Simulation summary

r2SCAN meta-GGA run on tetragonal AlNi4 (space group I4/m) finished: unit cell volume (Z = 2) = 109.2 Å³
DFT (PBE) run on rhombohedral Ga3In4P7 (space group R3m) finished: unit cell volume (hexagonal axes) = 1009 Å³, number of formula units Z = 3, volume per atom = 24.04 Å³
r2SCAN meta-GGA run on monoclinic Cu6PtNiCo2 (space group Pm) finished: unit cell volume = 117.5 Å³, number of atoms in the cell = 10, volume per atom = 11.75 Å³
r2SCAN meta-GGA run on orthorhombic Ga3Ni6GeAs2 (space group Pmn2_1) finished: unit cell volume = 319.2 Å³, number of atoms in the cell = 24
DFT (PBEsol) run on tetragonal Pb3S2Se (space group I4/mmm) finished: unit cell volume (Z = 2) = 318.8 Å³
r2SCAN meta-GGA run on monoclinic MgAs2Se4 (space group C2/m) finished: unit cell volume (Z = 2) = 364.7 Å³, volume per atom = 26.05 Å³
r2SCAN meta-GGA run on tetragonal Mo7VGe4Si12 (space group P4/mmm) finished: unit cell volume (24 atoms) = 328.6 Å³, volume per atom = 13.69 Å³
DFT (PBE) run on CSi4 (space group C2/m) finished: unit cell volume = 285.5 Å³, number of formula units Z = 4
r2SCAN meta-GGA run on cubic PdRhAs (space group F-43m) finished: unit cell volume (12 atoms) = 192.3 Å³
r2SCAN meta-GGA run on ordered inverse spinel Ga2MgO4 (space group P4_122) finished: unit cell volume = 283.4 Å³, number of formula units Z = 4
optPBE-vdW run on tetragonal AlHfSe (space group P4/nmm) finished: unit cell volume = 118.4 Å³, number of atoms in the cell = 6, volume per atom = 19.73 Å³
DFT (PBEsol) run on cubic Ti3SbH (space group Pm-3m) finished: unit cell volume (Z = 1) = 69.25 Å³
DFT (PBEsol) run on monoclinic Zr2N2Se (space group C2/m) finished: unit cell volume (10 atoms) = 149.9 Å³
DFT (PBEsol) run on rock salt PbSe (space group Fm-3m) finished: unit cell volume = 227.4 Å³, number of formula units Z = 4, volume per atom = 28.42 Å³
DFT (PBE) run on rhombohedral SnBaS2 (space group R-3m) finished: unit cell volume (hexagonal axes) = 355.8 Å³, number of formula units Z = 3
HSE06 hybrid DFT run on Sr8RuPt3 (space group Pm-3m) finished: unit cell volume = 402.6 Å³, number of formula units Z = 1, volume per atom = 33.55 Å³